{"compound": "Na2ZnSi", "space_group": "Cmcm, No. 63", "method": "r²SCAN", "onset of interband transitions [eV]": 0.39, "solar energy absorption of an opaque layer [%]": 57, "daylight transmission at 10 nm thickness [%]": 20, "hyperbolic window width [eV]": 0.00, "⟨ε2^inter⟩ (800–2500 nm)": 3.3}
{"compound": "Tl4PbCdO8", "space_group": "R3m", "method": "r²SCAN", "onset of interband transitions [eV]": 0.34, "solar energy absorption of an opaque layer [%]": 73, "daylight transmission at 10 nm thickness [%]": 93, "hyperbolic window width [eV]": 0.00, "⟨ε2^inter⟩ (800–2500 nm)": 15}